{"formula": "Tl2MgFeF6", "sg": "Immm", "xc": "r2SCAN+U", "mean atomic volume [Å3/atom]": 14.1}
{"formula": "NiMnF6", "sg": "R-3", "case": "Ni 2p3/2 core level", "xc": "r2SCAN+U", "core-level-to-VBM binding energy difference [eV]": 856.66}
{"formula": "RbAlTaO3F3", "sg": "Ima2", "xc": "r2SCAN", "E_f [eV per atom]": -3.38}
{"formula": "Ti5CoZn4", "sg": "P4/mmm", "xc": "r2SCAN", "mean atomic volume [Å3/atom]": 15.1}
{"formula": "Na3OCl", "sg": "Pm-3m", "case": "electrons", "xc": "r2SCAN + spin-orbit coupling", "peak τ-scaled power factor σS²/τ at 300 K [×10¹⁰ W/(m K² s)]": 2.6, "peak τ-scaled power factor σS²/τ at 600 K [×10¹⁰ W/(m K² s)]": 7.1, "peak τ-scaled power factor σS²/τ at 900 K [×10¹⁰ W/(m K² s)]": 13}
{"formula": "CdSiAsP", "sg": "Cc", "case": "conduction electrons", "xc": "HSE06 + spin-orbit coupling", "thermoelectric power (TEP) at 300 K with doping of 1e+18 per cubic centimetre [uV/K]": -364, "thermoelectric power (TEP) at 300 K with doping of 1e+19 per cubic centimetre [uV/K]": -178, "thermoelectric power (TEP) at 300 K with doping of 1e+20 per cubic centimetre [uV/K]": -60, "thermoelectric power (TEP) at 300 K with doping of 1e+21 per cubic centimetre [uV/K]": -42}
{"formula": "alpha-copper pyrophosphate", "case": "T = 300 K", "xc": "r2SCAN", "median group velocity v_g of the heat carriers in the direction of maximum thermal conductivity [km/s]": 2.1}
{"formula": "Pt8Pd", "case": "slab model of the (110) surface, approximately 12 Å thick, {100} in cubic notation, with nickel replacing the outermost platinum", "xc": "r2SCAN", "calculated energy gap [eV]": 0.00}
{"formula": "tetragonal NbRu", "case": "(110) face, outermost layer NbRu, subsurface NbRu", "xc": "r2SCAN", "workfunction [eV]": 4.32}
{"formula": "Ca2Ni4ZnAs3", "sg": "P-4m2", "xc": "r2SCAN", "real permittivity ε′ at 633 nm": -4.2, "imaginary part of the dielectric function at 633 nm": 15}
{"formula": "CaIrAs", "sg": "I4_1md", "xc": "r2SCAN", "mean atomic volume [Å3/atom]": 21.0}
{"formula": "K2SnI4", "sg": "Cmmm", "xc": "r2SCAN+rVV10", "m_e* (DOS) [m_e]": 1.9, "CB effective density of states at 300 K [per cm³]": 6.5e+19, "energy of the next conduction band above the lowest one [eV]": 0.68, "effective hole mass [m_e]": 2.3, "valence band DOS mass [m_e]": 9.5, "effective density of states in the valence band at 300 K [per cm³]": 7.3e+20}
{"formula": "PbSn3Te4", "sg": "Cmmm", "xc": "r2SCAN+rVV10", "mean Bader atomic volume of lead [Å^3]": 27.4, "mean Bader atomic volume of tin [Å^3]": 26.0, "mean Bader atomic volume of tellurium [Å^3]": 38.4}
{"formula": "amorphous Ga50Si30W20 oxide", "xc": "r2SCAN+rVV10", "remark": "a learned potential made the glass", "harmonic c_V at 100 K [J g⁻¹ K⁻¹]": 0.196, "harmonic c_V at 150 K [J g⁻¹ K⁻¹]": 0.286, "harmonic c_V at 200 K [J g⁻¹ K⁻¹]": 0.355, "harmonic c_V at 250 K [J g⁻¹ K⁻¹]": 0.410, "harmonic c_V at 300 K [J g⁻¹ K⁻¹]": 0.454, "harmonic c_V at 400 K [J g⁻¹ K⁻¹]": 0.517}
{"formula": "Cs3Tl2GaO6", "sg": "C2/m", "xc": "r2SCAN", "CBM effective mass [m_e]": 0.31}
{"formula": "Ba3SnSb2O9", "sg": "P-3m1", "xc": "r2SCAN", "density of electronic states at ε_F [per eV per atom]": 0.073}